Simulation summary

crystal & space group & theory & remark & unit-cell volume [Å³] & number of formula units Z & volume per atom [Å³] \\
\hline
Fe4O3F5 & Cmcm & PBEsol & not the ground state & 524.9 & 4 & 10.94 \\